We ran WC on W3Mo (space group P4/nmm) (remark: doubtful: it includes the strain energy of another functional's geometry) and found that its formation energy is 0.00 eV atom⁻¹.

We ran hybrid DFT (HSE06) on rhombohedral FeI₃ (space group R-3, no. 148) and found that its computed band-gap energy is 1.48 eV.

We ran DFT (r2SCAN) on Ca2Au4Ga3Sb (space group P-4m2) and found that its interband part of Im ε(ω) at a photon energy of 3 eV is 11 and its interband part of Im ε(ω) at a photon energy of 5 eV is 6.6.

We ran r2SCAN+rVV10 on triclinic CuAsF₅ (space group P-1, no. 2) and found that its average volume per atom is 14.4 Å³/atom.

When Tl3AgF6 (space group C2/m) is calculated with r2SCAN shifted to the HSE06 gap, the refractive index along the b axis at 589 nm is 1.92, the RI at 589 nm (9° from the c axis) is 1.93 and the 589 nm index of refraction with vibration direction approximately normal to (100) is 1.95.

We ran r2SCAN+rVV10 on P42/mnm MoO2(001) on Fmmm Cs2P3(001) and found that its shortest distance across the interface is 2.94 Å and its potential step due to the interface dipole is 2.95 eV.

When pyrochlore Gd₂Ir₂O₇ is calculated with DFT (r2SCAN) (remark: may be too low, without LO-TO splitting), the upper limit of the phonon spectrum is 659 1/cm.

When a small hole polaron in orthorhombic Cd₄Te₃S (space group Pmm2, no. 25) is calculated with r2SCAN+rVV10 (remark: no self-trapped carrier was found), the E_ST is 0.00 eV.